At the r2SCAN level, cubic Ga3 Ir1 Y1 (space group Pm-3m) shows a net magnetic moment μ of 0.00 Bohr magnetons per atom.

At the HSE06 + SOC level, electrons as charge carriers in hexagonal As3 La1 Mg3 (space group P63/mmc) shows a thermoelectric power (TEP) at 300 K with doping of 1e+18 per cubic centimetre of -526 μV K⁻¹, a thermoelectric power (TEP) at 300 K with doping of 1e+19 per cubic centimetre of -330 μV K⁻¹, a thermoelectric power (TEP) at 300 K with doping of 1e+20 per cubic centimetre of -154 μV K⁻¹ and a thermoelectric power (TEP) at 300 K with doping of 1e+21 per cubic centimetre of -40 μV K⁻¹.

At the r2SCAN level, tetragonal La5 Sb1 Si2 (space group I4/mcm) shows an unscreened plasma frequency of 1.98 eV, a Fermi velocity vF (rms) of 2.68 ×10⁵ m/s, a resistivity–mean free path product (ρλ) of 35.7 ×10⁻¹⁶ Ω m², a minimum unscreened plasma frequency of 1.95 eV, a maximum plasma frequency of 2.03 eV and a best-axis ρλ of 32.2 ×10⁻¹⁶ Ω m².

According to r²SCAN+rVV10, tetragonal NbP(001) covered by orthorhombic ScGe2(010) has a minimum distance across the interface d_min of 2.63 Å.

At the r²SCAN shifted to the HSE06 gap level, CuMg14ZnO16 (space group Pmmm) shows a refractive index n (λ → ∞) of 1.76, a high-frequency dielectric constant ε∞ of 3.08, an index of refraction at 589 nm of 1.80, a long-wavelength Δn of 0.157, a birefringence at 589 nm of 0.241 and an Abbe value of 14.

According to r²SCAN+rVV10, trigonal Cl6 Ir1 Na1 Rb1 (space group P312) has a me* of 14.00 m_e.

At the r²SCAN + SOC level, monoclinic rubidium carbonate (Rb2CO3) (space group P21/c) shows an Eg (r2SCAN+SOC) of 4.16 eV.

According to r2SCAN, orthorhombic Al2 Ga1 La1 (space group Cmcm) has a Vzz(La) of 1.49 ×10²¹ V/m², an EFG asymmetry parameter η at the La site of 0.74, an absolute value of eQV_zz/h at the lanthanum nucleus of 7.41 MHz, a maximum lanthanum nuclear quadrupole resonance (NQR) frequency of 1.50 MHz, a Vzz(Ga) of -1.46 ×10²¹ V/m² and an EFG asymmetry parameter η at the Ga site of 0.13.

According to r2SCAN, the 119Sn nuclear gamma resonance (NGR) spectrum of orthorhombic Co2 Sn7 Y3 (space group Cmmm) has an average Mössbauer isomer shift (IS) referenced to CaSnO3 or SnO2 of 1.99 mm/s.

At the r2SCAN level, Sr2Ir4GaSn3 (space group P-4m2) shows an Im ε_inter at ħω = 3 eV of 8.4 and an Im ε_inter at ħω = 5 eV of 5.0.

At the HSE06 level, a tetragonal lead titanate(100) slab (space group P4mm) (outermost layer a half-occupied layer of PbO, subsurface TiO2, from the bulk band edges) shows a surface EA of 2.47 eV.

According to PBEsol, an orthorhombic Mo2 V3 W3(100) slab (space group Immm) (d_slab = 6.1 Å) (remark: doubtful: the cells may differ in a second way, such as a distortion that only some of them made, so their differences needn't come from the stated change) has a mean density of states in a window of roughly ±0.2 eV centred on EF of 1.029 states/eV per atom.

According to r2SCAN, cubic Ge1 La12 Ni6 (space group Im-3) has an absolute value of eQV_zz/h at the nickel nucleus of 27.2 MHz, a maximum nickel nuclear quadrupole resonance (NQR) frequency of 14.0 MHz and a Vzz(Ge) of 0.00 ×10²¹ V/m².

At the r2SCAN level, Sr2YVO6 (space group C2/m) shows a me* of 1.20 m_e.

According to r²SCAN and r²SCAN+rVV10, rhombohedral Ga7 Te10 (space group R32) has a highest infrared-active longitudinal optical mode frequency of 246 cm⁻¹.

According to DD-RSH-CAM, cubic Ba1 Hf1 O6 Pb2 (space group F-43m) has a computed bandgap energy of 4.92 eV.